{"compound": "1T-HfSe2", "system": "Br-on-Se substitution (Br_Se)", "method": "HSE06", "remark": "further charges may be stable", "(0/+1) CTL above the VBM [eV]": 1.16, "(0/+1) CTL below the CBM [eV]": 0.01}
{"compound": "In2S2Te", "space_group": "Cc", "method": "HSE06", "elastic-constant Debye temperature T_D [K]": 167.6}
{"compound": "MgAg4Ga2", "space_group": "Fddd", "method": "r2SCAN", "Drude plasma frequency [eV]": 5.18, "root mean square (RMS) electron velocity on the Fermi surface [×10⁵ m/s]": 9.14, "ρλ [×10⁻¹⁶ Ω m²]": 17.9, "lowest plasma frequency ω_p [eV]": 4.79, "largest intraband plasma frequency [eV]": 5.69, "ρλ product along the best axis [×10⁻¹⁶ Ω m²]": 14.6}
{"compound": "Gd3AmZr4O14", "space_group": "R-3m", "method": "r2SCAN shifted to the HSE06 gap", "optical absorption edge at 1 μm⁻¹ (direct transitions only) [eV]": 4.92, "calculated excess of the optical onset over the energy gap [eV]": 1.48, "optical absorption edge at 10 μm⁻¹ (direct transitions only) [eV]": 6.84, "absorption coefficient at 589 nm from direct transitions [per μm]": 0.00, "ideal PCE at 0.5 μm absorber thickness (direct transitions only) [%]": 0.4}